tetragonal AgAl (P4/nmm)
functional: EAM (force field)
conventional cell volume: 66.77 Å³
number of formula units Z: 2

tetragonal AgBSe₂ (I4̄2d)
functional: DFT-LDA
cell volume V: 292.5 Å³
number of atoms in the cell: 16

rhombohedral Hf₃S₈Ti (R3̄m)
functional: DFT-LDA
unit cell volume (hexagonal axes): 744.3 Å³
number of formula units Z: 3

tetragonal AsB₂Mo₅ (I4/mcm)
functional: HSE
volume of the conventional unit cell: 403.8 Å³
number of atoms in the cell: 32

monoclinic AgCu₃Ni (Cm)
functional: r²SCAN
unit cell volume (Z = 2): 123.7 Å³

InGa2AlAs4 (I-42m)
functional: DFT-LDA
volume of the conventional unit cell: 375.6 Å³
number of formula units Z: 2

triclinic Ca₂O₆SrW (P1̄)
functional: r²SCAN
volume of the conventional unit cell: 291.4 Å³
number of formula units Z: 2

tetragonal CsH₂NaPd (I4mm)
functional: r²SCAN
unit cell volume: 225.0 Å³
number of atoms in the cell: 10
volume per atom: 22.50 Å³

monoclinic CoNiSe₄ (P2/m)
functional: r²SCAN
unit cell volume: 110.4 Å³
number of atoms in the cell: 6

rhombohedral F₆PtRu (R3̄)
functional: r²SCAN
unit cell volume (hexagonal axes): 315.6 Å³
number of formula units Z: 3

trigonal Bi₃F₁₈Rb₄Tl₅ (P3)
functional: GGA-PBEsol
volume of the unit cell (Z = 1): 637.2 Å³
volume per atom: 21.24 Å³

orthorhombic Al₂SSe (Pmn2₁)
functional: LAK
volume of the conventional unit cell: 201.9 Å³
number of formula units Z: 2

trigonal Cl₃Cs₂Rb (P3̄m1)
functional: GGA-PBEsol
unit cell volume: 194.6 Å³
number of formula units Z: 1

3R-molybdenum(IV) sulfide
functional: DFT-LDA
unit-cell volume (hexagonal axes, 9 atoms): 152.3 Å³

tetragonal Cu₄GaMg₃ (I4/mmm)
functional: PET-OMat-S (machine-learned potential)
conventional cell volume (16 atoms): 237.0 Å³

monoclinic CaIrO₆Pb₂ (P2₁/c)
functional: r²SCAN
unit cell volume: 279.0 Å³
number of atoms in the cell: 20

orthorhombic Al₂In₃Sb₅ (Imm2)
functional: GGA-PBE
unit cell volume (20 atoms): 675.8 Å³

monoclinic CuGe₂Pt₇ (Cm)
functional: r²SCAN
unit cell volume: 316.4 Å³
number of atoms in the cell: 20
volume per atom: 15.82 Å³

triclinic Li₃O₄W (P1̄)
functional: r²SCAN
volume of the unit cell: 143.8 Å³
number of atoms in the cell: 16

WMoS4 (P-6m2)
functional: rVV10
unit cell volume: 111.4 Å³
number of atoms in the cell: 6

tetragonal MnNbRu₃Ta (I4/mmm)
functional: GGA-PBEsol
volume of the conventional unit cell: 354.9 Å³
number of atoms in the cell: 24

trigonal Al₂Cu (P3̄m1)
functional: EAM (force field)
remark: doubtful: it relaxed to a cell whose proportions differ from the given one's by over 8%
unit cell volume: 41.34 Å³
number of formula units Z: 1

orthorhombic BaGe₂Sc (Cmcm)
functional: GGA-PBEsol
unit-cell volume (Z = 4): 422.7 Å³

trigonal As₃Ga₆P₂Sb (P3m1)
functional: MS1
cell volume (12 atoms): 277.1 Å³

CeIn3 (Pm-3m)
functional: PBE0
conventional cell volume: 105.3 Å³
number of atoms in the cell: 4
volume per atom: 26.33 Å³

tetragonal BCu₂Nb₂ (P4/m)
functional: r²SCAN
volume of the unit cell: 1041 Å³
number of atoms in the cell: 80

monoclinic Ag₂InTe₃ (Cc)
functional: r2SCAN+rVV10
volume of the unit cell: 775.2 Å³
number of formula units Z: 4

quadruple perovskite Cr₄Cu₃LaO₁₂
functional: r2SCAN+U
conventional cell volume (40 atoms): 392.0 Å³
volume per atom: 9.800 Å³

orthorhombic Al₆FeMn₃Ni₂ (Cmmm)
functional: r²SCAN
remark: doubtful
volume of the conventional unit cell: 301.1 Å³
number of atoms in the cell: 24

rhombohedral N₂NbSc (R3m)
functional: r²SCAN
unit cell volume (hexagonal axes): 131.5 Å³
number of formula units Z: 3

tetragonal Al₃Hf₁₂Sn (P4/mmm)
functional: r²SCAN
unit-cell volume: 327.8 Å³
number of atoms in the cell: 16

orthorhombic CoO₄Tc (Cmmm)
functional: r2SCAN+U+rVV10
volume of the conventional unit cell: 238.6 Å³
number of atoms in the cell: 24
volume per atom: 9.940 Å³